Simulation summary

At the r²SCAN with the coupling to phonons level, YSi₃ in I4/mmm, tetragonal shows an electronic heat capacity coefficient calculated with r2SCAN, after any correction for spin-orbit interaction of 5.32 mJ/(mol K²).

According to r²SCAN with the coupling to phonons, Ti₃Ru₃AsP₂ in P3, trigonal (spin-orbit: if heavy) has an electronic heat capacity coefficient calculated with r2SCAN, after any correction for spin-orbit interaction of 67.34 mJ/(mol K²).

At the Eliashberg theory (on r²SCAN's linear response, with PBEsol's spin-orbit correction) level, Hf₅N₄ in R-3m, rhombohedral shows an electronic heat capacity coefficient calculated with r2SCAN, after any correction for spin-orbit interaction of 19.91 mJ/(mol K²), a Tc (anisotropic Eliashberg, r2SCAN, any SOC correction included) of 10.9 K, a dimensionless e-ph coupling constant of 0.97, a Tc (iso. Eliashberg, r2SCAN, incl. any SOC correction) of 10.4 K, a relative spread of the superconducting gap over the Fermi surface (r2SCAN, with any SOC correction) of 33 % and a r2SCAN London penetration depth λL in the clean limit, including any SOC correction of 81 nm.

According to r²SCAN with the coupling to phonons, Be₈BC₃ in Pm-3m, cubic (spin-orbit: if heavy) has an electronic heat capacity coefficient calculated with r2SCAN, after any correction for spin-orbit interaction of 6.13 mJ/(mol K²).